Computed values

[PBEsol+SOC] InAl3AsBi3 (space group Amm2): lowest Γ-point phonon frequency excluding acoustic modes (imaginary reported as negative) = 30.91 1/cm
[PBEsol] YFe₂GeSi (space group I4mm), +1.5% biaxial strain in the (001) plane: lowest Γ-point phonon frequency excluding acoustic modes (imaginary reported as negative) = 143.6 1/cm